Computed values

Formula & Space group & Functional & Result \\
\hline
Mn$_{2}$Ge & P$\bar{6}$2m, hexagonal & DFT-r2SCAN & conventional cell volume (9 atoms) 127.0 Å³ \\
CoIBr & I2$_{1}$2$_{1}$2$_{1}$, orthorhombic & PBE0 & conventional cell volume 445.3 Å³; number of atoms in the cell 12 \\
silicon(IV) selenide & P2$_{1}$/c, monoclinic & DFT-r2SCAN & conventional cell volume 960.7 Å³; number of atoms in the cell 36 \\
α-cristobalite GeO2 & P41212 & PET-MAD-S 1.6 (machine-learned potential) & conventional cell volume 176.4 Å³; number of formula units Z 4; volume per atom 14.70 Å³ \\
GaBF4 & I-42m & DFT-HSE06 & conventional cell volume (Z = 2) 194.7 Å³ \\
WGeSi & I4mm, tetragonal & DFT-r2SCAN & conventional cell volume 85.35 Å³; number of formula units Z 2; volume per atom 14.22 Å³ \\
As$_{2}$Te$_{2}$S & R$\bar{3}$m, rhombohedral & r2SCAN+rVV10 & conventional cell volume (hexagonal axes) 384.4 Å³; number of formula units Z 3 \\
FeRu3 & Pmm2 & DFT-r2SCAN & conventional cell volume 51.01 Å³; number of atoms in the cell 4; volume per atom 12.75 Å³ \\
AlGaS$_{2}$F$_{2}$ & Pm, monoclinic & vdW-DF-cx & conventional cell volume 116.9 Å³; number of formula units Z 1 \\
Fe$_{2}$Co$_{3}$PdNi$_{2}$ & Pmm2, orthorhombic & DFT-PBE & conventional cell volume 93.70 Å³; number of atoms in the cell 8; volume per atom 11.71 Å³ \\
Mn$_{3}$Pt$_{12}$In & P4/mmm, tetragonal & DFT-r2SCAN & conventional cell volume 244.0 Å³; number of atoms in the cell 16; volume per atom 15.25 Å³ \\
Li$_{2}$AgHF$_{2}$ & P$\bar{3}$m1, trigonal & SevenNet-l3i5 (machine-learned potential) & conventional cell volume 64.48 Å³; number of formula units Z 1 \\